Simulation summary

Calculations on Ta2Cr4Zn3C3 in C2/c with r2SCAN yield a total magnetic moment per atom of 0.00 μB/atom.